Simulation summary

At the r2SCAN level, Pt2Te (P63/mmc) shows a Pt RMS displacement per axis at 298 K of 0.078 Å and a Te RMS displacement per axis at 298 K of 0.084 Å. At the r2SCAN level, Ta6Ni16Si7 (Fm-3m) shows a Ta RMS displacement per axis at 298 K of 0.059 Å, a Ni RMS displacement per axis at 298 K of 0.062 Å and a Si RMS displacement per axis at 298 K of 0.062 Å. At the r2SCAN level, CaMg2Al2N4 (Cm) shows a Ca RMS displacement per axis at 298 K of 0.083 Å, a Mg RMS displacement per axis at 298 K of 0.071 Å, an Al RMS displacement per axis at 298 K of 0.060 Å and a N RMS displacement per axis at 298 K of 0.071 Å. According to r2SCAN, SrBi2O6 (P-31m) has a Sr RMS displacement per axis at 298 K of 0.094 Å, a Bi RMS displacement per axis at 298 K of 0.079 Å and an O RMS displacement per axis at 298 K of 0.102 Å. According to r2SCAN, β-Li2TiO3 (C2/c) has a Li RMS displacement per axis at 298 K of 0.122 Å, a Ti RMS displacement per axis at 298 K of 0.080 Å and an O RMS displacement per axis at 298 K of 0.072 Å. At the r2SCAN level, Al2O3 (C2/m) shows an Al RMS displacement per axis at 298 K of 0.069 Å and an O RMS displacement per axis at 298 K of 0.077 Å. At the r2SCAN+rVV10 level, YTeF (P4/nmm) shows an Y RMS displacement per axis at 298 K of 0.088 Å, a Te RMS displacement per axis at 298 K of 0.085 Å and a F RMS displacement per axis at 298 K of 0.108 Å. According to r2SCAN+rVV10, RePCl9 (P-1) has a Re RMS displacement per axis at 298 K of 0.128 Å, a P RMS displacement per axis at 298 K of 0.142 Å and a Cl RMS displacement per axis at 298 K of 0.166 Å. According to r2SCAN+rVV10, Ca3As2P (P-62m) has a Ca RMS displacement per axis at 298 K of 0.092 Å, an As RMS displacement per axis at 298 K of 0.091 Å and a P RMS displacement per axis at 298 K of 0.090 Å. At the r2SCAN+U level, Ba2MnNbO6 (I4/mmm) shows a Ba RMS displacement per axis at 298 K of 0.075 Å, a Mn RMS displacement per axis at 298 K of 0.065 Å, a Nb RMS displacement per axis at 298 K of 0.056 Å and an O RMS displacement per axis at 298 K of 0.082 Å. At the r2SCAN+rVV10 level, RbAuBr3 (C2/m) shows a Rb RMS displacement per axis at 298 K of 0.226 Å, an Au RMS displacement per axis at 298 K of 0.147 Å and a Br RMS displacement per axis at 298 K of 0.194 Å. According to r2SCAN, CuZn2(PO4)2 (P-1) has a Cu RMS displacement per axis at 298 K of 0.082 Å, a Zn RMS displacement per axis at 298 K of 0.086 Å, a P RMS displacement per axis at 298 K of 0.070 Å and an O RMS displacement per axis at 298 K of 0.089 Å.